* C54 TiSi2 (Fddd, orthorhombic): PBEsol unit-cell volume 332.1 Å³, number of atoms in the cell 24